With r2SCAN meta-GGA, we obtain for inverse spinel Ga2MgO4 in P4_122, tetragonal (remark: signs depend on the cell's orientation) a d14 of -0.1 pC/N.